Compound, Symmetry, Theory, Volume of the unit cell [Å³], Number of formula units Z, Volume per atom [Å³]
SnAuInLi, F-43m, PBEsol, 319.5, 4, 19.97